Simulation summary

DFT-r2SCAN predicts that tetragonal Ti-Pt-Zn compound Ti<sub>4</sub>Pt<sub>5</sub>Zn [P4/mmm, tetragonal] has a D(E<sub>F</sub>) with spin-orbit interaction of 0.46 per eV per atom and an atomisation energy per atom including spin-orbit effects of 5.50 eV per atom.
DFT-r2SCAN gives trigonal Sc-Ni-Pt-Ga compound Sc<sub>2</sub>NiPt<sub>3</sub>Ga<sub>2</sub> [P3m1, trigonal] a D(E<sub>F</sub>) with spin-orbit interaction of 0.58 per eV per atom.
DFT-r2SCAN predicts that cubic Nb<sub>6</sub>GeSb [Pm-3, cubic] has a D(E<sub>F</sub>) with spin-orbit interaction of 1.23 per eV per atom.
DFT-r2SCAN gives ScAu2Zn [P4/mmm] a D(E<sub>F</sub>) with spin-orbit interaction of 0.40 per eV per atom.
DFT-r2SCAN predicts that monoclinic Ba<sub>2</sub>Pd<sub>6</sub>AuGe (barium palladium gold germanide) [C2/m, monoclinic] has a D(E<sub>F</sub>) with spin-orbit interaction of 0.33 per eV per atom.
DFT-r2SCAN gives Pt3Cu6Au [P21/m] a D(E<sub>F</sub>) with spin-orbit interaction of 0.36 per eV per atom.
DFT-r2SCAN gives monoclinic NaCuPaSe<sub>4</sub> (sodium copper protactinium selenide) [P2<sub>1</sub>/m, monoclinic] a D(E<sub>F</sub>) with spin-orbit interaction of 0.15 per eV per atom.
DFT-r2SCAN predicts that trigonal Pt-Ag-Sn compound PtAgSn<sub>2</sub> [P-3m1, trigonal] has a D(E<sub>F</sub>) with spin-orbit interaction of 0.36 per eV per atom.
DFT-r2SCAN predicts that tetragonal Mg-Zr-In-Sn compound Mg<sub>2</sub>ZrIn<sub>4</sub>Sn [I4/mmm, tetragonal] has a D(E<sub>F</sub>) with spin-orbit interaction of 0.52 per eV per atom.
DFT-r2SCAN gives hexagonal La-Ag-Sn compound LaAgSn [P-6m2, hexagonal] a D(E<sub>F</sub>) with spin-orbit interaction of 0.70 per eV per atom.
DFT-r2SCAN gives cubic Pu<sub>2</sub>TcH<sub>6</sub> (plutonium technetium hydride) [Fm-3m, cubic] a D(E<sub>F</sub>) with spin-orbit interaction of 0.66 per eV per atom.
DFT-r2SCAN gives orthorhombic Ni-Ir-Pt compound Ni<sub>2</sub>IrPt<sub>3</sub> [Cmmm, orthorhombic] a D(E<sub>F</sub>) with spin-orbit interaction of 1.15 per eV per atom and an atomisation energy per atom including spin-orbit effects of 5.19 eV per atom.
DFT-r2SCAN gives hexagonal Ba-Pt-In compound BaPt<sub>2</sub>In [P6<sub>3</sub>/mmc, hexagonal] a D(E<sub>F</sub>) with spin-orbit interaction of 0.40 per eV per atom.
DFT-r2SCAN predicts that Sc4Rh2PtZn [R-3m] has a D(E<sub>F</sub>) with spin-orbit interaction of 0.47 per eV per atom and an atomisation energy per atom including spin-orbit effects of 5.09 eV per atom.
DFT-r2SCAN gives cubic Ta-Ir compound TaIr<sub>7</sub> [Fm-3m, cubic] a D(E<sub>F</sub>) with spin-orbit interaction of 0.75 per eV per atom and an atomisation energy per atom including spin-orbit effects of 6.86 eV per atom.
r2SCAN+rVV10 gives tetragonal SrCuBiSb (strontium copper bismuth antimonide) [P4/nmm, tetragonal] a D(E<sub>F</sub>) with spin-orbit interaction of 0.44 per eV per atom.